Simulation summary

r²SCAN gives Na5Au(CO3)3 [P-1] an energy above competing phases of 40 meV/atom. r²SCAN predicts that AgBrCl [C2/m] has an electronic permittivity of 6.12.